Experiment gives TaC (Fm-3m) a C44 of 153 GPa (B1, single crystal, ultrasonics). With HSE06+D3, we obtain for rock salt tantalum monocarbide an elastic constant C33 of 878 GPa, an elastic constant C44 of 210 GPa and an elastic constant C66 of 210 GPa.

With r²SCAN, we obtain for gallosilicate bromide sodalite (Na4Ga3Si3O12Br) a phonon free energy at 50 K of 76 meV atom⁻¹, a phonon free energy at 100 K of 74 meV atom⁻¹, a phonon free energy at 200 K of 63 meV atom⁻¹, a phonon free energy at 298 K of 46 meV atom⁻¹, a phonon free energy at 600 K of -42 meV atom⁻¹ and a phonon free energy at 1000 K of -213 meV atom⁻¹.

Calculations on TaSnSe2 (P-6m2) with HSE06 yield a density of states within about 0.2 eV of the Fermi energy of 0.306 states/eV per atom, a Fermi-surface average of vF of 5.865 10⁵ m/s, a Hill-averaged shear modulus GH of 26.53 GPa, a modulus of elasticity (Hill average) of 70.15 GPa, an elastic constant C11 of 135.4 GPa and an elastic constant C12 of 36.39 GPa.

With r2SCAN+U, we obtain for Ba2CuMgNi2F14 (P-1) a nearest-neighbour Ni–F distance of 1.75 angstrom, a nearest-neighbour Cu–F distance of 1.89 angstrom, a nearest-neighbour Mg–F distance of 2.00 angstrom and a nearest-neighbour Ba–F distance of 2.60 angstrom.

With r²SCAN, we obtain for Li6Er(BO3)3 (P21/c) a bulk modulus of 87 GPa.

Calculations on amorphous Se88Sb7Ge5 with r2SCAN+rVV10 (remark: a learned potential made the glass) yield a gravimetric density of 4.390 g/cm3, an E of 13.484 GPa, an average coordination number of 2.196, a bond length (mean) of 2.420 angstrom and a formation energy per atom (E_form) of 0.010 eV per atom.

Calculations on Hf6CoSb2 (P-62m) with r²SCAN yield an interband ε2 at 3 eV of 14 and an interband ε2 at 5 eV of 11.

Calculations on Fr2K4Zn2O5 (C2/m) with r²SCAN yield a conduction-band effective mass of 0.38 m0.

With r²SCAN, we obtain for La2NbPt3Si4 (P-4m2) a ΔHf of -1.07 eV per atom.

Calculations on PbGe2Si5 (R3m) with SevenNet-l3i5 (machine-learned potential) yield a softest optical mode frequency at q = 0 (negative if unstable) of 42.05 cm-1.

With r²SCAN, we obtain for Ca2Ni3IrGa4 (P-4m2) a lightness (L*) of 84, a CIELAB a* of 0.00, a CIELAB b* of 9 and a CIELAB chroma C* of 9.

With r2SCAN+rVV10, we obtain for Ac6CdGe2S14 (P3) a theoretical smallest same-k valence-to-conduction gap with SOC of 2.61 eV.

Calculations on SrCuSeF (P4/nmm) (+2% uniaxial strain parallel to [110]) with AM05 yield a softest optical mode frequency at q = 0 (negative if unstable) of 37.41 cm-1.

With r²SCAN, we obtain for Sc3MnCu2 (P4/mmm) a bulk modulus of 80 GPa.

Calculations on PbLa2Te4 (I-42d) with HSE06 yield an electronic part of the relative permittivity (εel) of 11.98, a lowest optical phonon frequency at Γ of 10 cm-1 and an ω_max(Γ) with LO–TO splitting of 158 cm-1.

With HSE06, we obtain for HgCdSe2 (Pmn21) a theoretical smallest valence-to-conduction band separation at the same k-point of 0.61 eV, a theoretical energy gap including spin-orbit interaction of 0.49 eV and a theoretical smallest same-k valence-to-conduction gap with SOC of 0.49 eV.

Calculations on SrMnF5 (C2/c) with r2SCAN+U yield an E_hull of 10 meV atom⁻¹ and a volumetric mass density of 3.94 g/cm3.

With r²SCAN, we obtain for AgMnSe2 (P-3m1) a ⟨ε2^inter⟩ (800–2500 nm) of 21.

With HSE06, we obtain for Y5AuTe4 (I4/m) a density of states within about 0.2 eV of the Fermi energy of 0.254 states/eV per atom.

Calculations on BaCa2Se3 (P-3m1) with r2SCAN+rVV10 and r2SCAN yield an average energy of the polar longitudinal-optic modes of 28 meV.

With r2SCAN+rVV10 with HSE06 band edges, we obtain for orthorhombic GdAlO3 (001) covered by cubic YMg (110) (remark: this method failed a lab check: a barrier's change between two metals on one substrate; 4f levels left out) a Schottky barrier to the conduction band of 2.21 eV and a Schottky barrier to the valence band of 4.62 eV.

With HSE06, we obtain for Hf2N (P-3m1) a density of states within about 0.2 eV of the Fermi energy of 0.536 states/eV per atom and a Fermi-surface average of vF of 4.140 10⁵ m/s.

With rVV10, we obtain for C4H12F4O2S2Sn2 (P-1) (P = 1.5 GPa) a softest optical mode frequency at q = 0 (negative if unstable) of 59.93 cm-1.

Calculations on BeP2 (P21/c) with r²SCAN yield a mean atomic volume of 16.3 A^3/atom.